When Tc2Ge in I4/mmm is calculated with linear response in r2SCAN, the electron-phonon coupling constant λ (r2SCAN) is 0.57.